Cd3Sc3Sb3SeS2 (Cm) (on the lattice of Cd3Sc3As3SeS2) was studied in HSE06 hybrid DFT, where its mean distance to the closest neighbouring atom equals 2.608 Å and its mean Sb-site bond distance (CN = 4) equals 2.815 Å. The (131) surface of ZnTa2O6 (Pbcn) was studied in band alignment (HSE06, as a correction to r²SCAN), where its HSE06 electron injection barrier from cubic SiC equals 0.55 eV, its valence-band discontinuity ΔEv seen by holes from cubic SiC (HSE06 hybrid functional) equals 1.97 eV and its HSE06 barrier height min(Φe, Φh) from SiC (cubic) for the most stable surface orientation equals 0.55 eV. Within rev-vdW-DF2, Hf2VS2Se4 (Cm) (on the lattice of Hf2TaS2Se4) is found to have a mean distance to the closest neighbouring atom of 2.540 Å and a mean V-site bond distance (CN = 6) of 2.491 Å. Cs2AgI3 (Pnma) was studied in r²SCAN+rVV10, where its constant-volume specific heat (Cv, 298 K) equals 0.197 J g⁻¹ K⁻¹.